With r²SCAN, we obtain for Ba3B6O11F2 (P21) (remark: signs depend on the cell's orientation) a linear electrooptic coefficient r22 (ionic term) of -0.71 pm/V, a linear electrooptic coefficient r61 (ionic term) of 0.31 pm/V, a linear electrooptic coefficient r12 (ionic term) of 0.13 pm/V, a linear electrooptic coefficient r32 (ionic term) of 0.25 pm/V, a linear electrooptic coefficient r63 (ionic term) of 0.19 pm/V and a linear electrooptic coefficient r41 (ionic term) of 0.09 pm/V.

With r²SCAN, we obtain for MgZnSi2As4 (I-4) (remark: signs depend on the cell's orientation) a linear electrooptic coefficient r63 (ionic term) of 0.42 pm/V, a linear electrooptic coefficient r41 (ionic term) of 0.54 pm/V, a linear electrooptic coefficient r13 (ionic term) of -0.04 pm/V and a linear electrooptic coefficient r51 (ionic term) of 0.00 pm/V.

Calculations on SbO(AsO4) (P212121, orthorhombic) with r²SCAN (remark: signs depend on the cell's orientation) yield a linear electrooptic coefficient r63 (ionic term) of -0.40 pm/V, a linear electrooptic coefficient r52 (ionic term) of 0.34 pm/V and a linear electrooptic coefficient r41 (ionic term) of 0.18 pm/V.

With r²SCAN, we obtain for NaSm3SiS7 (P63, hexagonal) (remark: signs depend on the cell's orientation) a linear electrooptic coefficient r33 (ionic term) of -1.17 pm/V, a linear electrooptic coefficient r13 (ionic term) of 1.00 pm/V, a linear electrooptic coefficient r41 (ionic term) of -0.17 pm/V and a linear electrooptic coefficient r51 (ionic term) of 0.11 pm/V.

Calculations on AlO(OH) (Cmc21) with r2SCAN and r2SCAN+rVV10 (remark: signs depend on the cell's orientation) yield a linear electrooptic coefficient r42 (ionic term) of -1.60 pm/V, a linear electrooptic coefficient r23 (ionic term) of -1.13 pm/V, a linear electrooptic coefficient r33 (ionic term) of -0.94 pm/V, a linear electrooptic coefficient r13 (ionic term) of -0.40 pm/V and a linear electrooptic coefficient r51 (ionic term) of 0.05 pm/V.

Calculations on chalcopyrite BeGeAs2 with r²SCAN (remark: signs depend on the cell's orientation) yield a linear electrooptic coefficient r63 (ionic term) of 0.25 pm/V and a linear electrooptic coefficient r41 (ionic term) of 0.42 pm/V.

With r2SCAN and r2SCAN+rVV10, we obtain for Al2GeTe4 (I-4, tetragonal) (remark: signs depend on the cell's orientation) a linear electrooptic coefficient r51 (ionic term) of -0.76 pm/V, a linear electrooptic coefficient r41 (ionic term) of -1.52 pm/V, a linear electrooptic coefficient r13 (ionic term) of -0.29 pm/V and a linear electrooptic coefficient r63 (ionic term) of 0.48 pm/V.

With r2SCAN and r2SCAN+rVV10, we obtain for In7GaP8 (F-43m) (remark: signs depend on the cell's orientation) a linear electrooptic coefficient r41 (ionic term) of -0.76 pm/V.

Calculations on Na2UTeO7 (Ama2) with r²SCAN (remark: signs depend on the cell's orientation) yield a linear electrooptic coefficient r13 (ionic term) of -1.10 pm/V, a linear electrooptic coefficient r51 (ionic term) of -0.64 pm/V, a linear electrooptic coefficient r42 (ionic term) of 0.63 pm/V, a linear electrooptic coefficient r33 (ionic term) of -0.61 pm/V and a linear electrooptic coefficient r23 (ionic term) of -0.26 pm/V.

With r2SCAN and r2SCAN+rVV10, we obtain for BaSrMgSb2 (Cmc21, orthorhombic) (remark: signs depend on the cell's orientation) a linear electrooptic coefficient r33 (ionic term) of 1.22 pm/V, a linear electrooptic coefficient r23 (ionic term) of -1.35 pm/V, a linear electrooptic coefficient r42 (ionic term) of -0.79 pm/V, a linear electrooptic coefficient r13 (ionic term) of -1.24 pm/V and a linear electrooptic coefficient r51 (ionic term) of -0.15 pm/V.

Calculations on Ca2BiSbO6 (R3) with r²SCAN (remark: signs depend on the cell's orientation) yield a linear electrooptic coefficient r33 (ionic term) of 5.35 pm/V, a linear electrooptic coefficient r51 (ionic term) of 2.21 pm/V, a linear electrooptic coefficient r13 (ionic term) of 2.00 pm/V, a linear electrooptic coefficient r11 (ionic term) of -0.64 pm/V, a linear electrooptic coefficient r22 (ionic term) of 0.85 pm/V and a linear electrooptic coefficient r41 (ionic term) of 0.26 pm/V.

With r²SCAN, we obtain for Na3AsS3 (P213) (remark: signs depend on the cell's orientation) a linear electrooptic coefficient r41 (ionic term) of 0.38 pm/V.